First-principles data

* CrZrCN (space group P4/mmm): PET-OMat-S (machine-learned potential) (remark: not the ground state) unit cell volume (Z = 1) 44.77 Å³